Simulation summary

[DFT (r2SCAN)] Ga9Pd2Mg3 in No. 71: nearest neighbours (Ga–Ga) = 2.51 Å, nearest neighbours (Pd–Ga) = 2.63 Å, nearest neighbours (Mg–Pd) = 2.87 Å, nearest neighbours (Mg–Ga) = 2.98 Å